With r2SCAN+rVV10, we obtain for monoclinic Si2P4O3F2 [C2, monoclinic] a magnetic moment of 0.00 Bohr magnetons per atom.

With r2SCAN+rVV10, we obtain for tetragonal Na2LiAlF6 [I4122, tetragonal] a magnetic moment of 0.00 Bohr magnetons per atom.

Calculations on hexagonal CaInN [P63mc, hexagonal] with r2SCAN+rVV10 yield a magnetic moment of 0.00 Bohr magnetons per atom.

With r2SCAN+rVV10, we obtain for tetragonal Sm2MgN4S [P4/nmm, tetragonal] (remark: 4f moments left out) a magnetic moment of 0.00 Bohr magnetons per atom.

With r2SCANh, we obtain for Ra3TeF4 [P4/mmm] a magnetic moment of 0.00 Bohr magnetons per atom.

Calculations on montroydite (HgO) [Pnma, orthorhombic] with r2SCAN+rVV10 yield a magnetic moment of 0.00 Bohr magnetons per atom.

Calculations on BiRhTe [P3m1] with r2SCAN+rVV10 yield a magnetic moment of 0.00 Bohr magnetons per atom.

Calculations on monoclinic Rb2Ba2U2O9 [C2, monoclinic] with r2SCAN yield a magnetic moment of 0.00 Bohr magnetons per atom.

With PBE, we obtain for hexagonal CaNi2Si [P63/mmc, hexagonal] a magnetic moment of 0.00 Bohr magnetons per atom.

With optB88-vdW, we obtain for BaNiSe2 [R-3m] (+2% biaxial strain in the (0001) plane) a magnetic moment of 0.00 Bohr magnetons per atom.

Calculations on monoclinic VO(OH)2 [C2/c, monoclinic] with r2SCAN+D4 yield a magnetic moment of 0.00 Bohr magnetons per atom.

With r2SCAN, we obtain for Ta2S [P4/nmm] a magnetic moment of 0.00 Bohr magnetons per atom.